Simulation summary

HfMnGe [P-62m] was studied in HSE, where its unit cell volume (9 atoms) equals 154.2 Å³ and its volume per atom equals 17.13 Å³. Within r²SCAN, TaCoNi [Imma] is found to have a unit cell volume (12 atoms) of 151.4 Å³ and a volume per atom of 12.62 Å³. LiRuIn2 [Fm-3m] was studied in GGA-PBE, where its volume of the conventional unit cell (Z = 4) equals 277.4 Å³. ZrTeSeCl2 [Cm] was studied in rVV10, where its volume of the conventional unit cell equals 544.3 Å³ and its number of formula units Z equals 4. TaW2Al6 [C222] was studied in r²SCAN, where its conventional cell volume (Z = 2) equals 281.3 Å³ and its volume per atom equals 15.63 Å³. Within r²SCAN, BaPd5Sb2 [Immm] is found to have a volume of the conventional unit cell (16 atoms) of 334.9 Å³ and a volume per atom of 20.93 Å³. Mn7Cl12 [R-3m] was studied in r2SCAN+U+rVV10, where its conventional cell volume (hexagonal axes, Z = 3) equals 1293 Å³. LaPt2Si [R-3m] was studied in PET-MAD-S 1.6 (machine-learned potential), where its volume of the unit cell (hexagonal axes, Z = 3) equals 240.9 Å³ and its volume per atom equals 20.07 Å³. Within GGA-PBEsol, Ba3MgO [Pm-3m] is found to have a volume of the conventional unit cell of 166.1 Å³, a number of atoms in the cell of 5 and a volume per atom of 33.23 Å³. Hf2Ti2N4SO [Amm2] was studied in r²SCAN, where its unit cell volume equals 338.7 Å³ and its number of formula units Z equals 2. Within GGA-PBEsol, CoP2 (cobalt diphosphide) [P2_1/c] is found to have a volume of the conventional unit cell (Z = 4) of 151.8 Å³. Within SevenNet-0 (machine-learned potential), Mn2AlZn [P4/mmm] is found to have a unit-cell volume of 54.01 Å³ and a number of formula units Z of 1.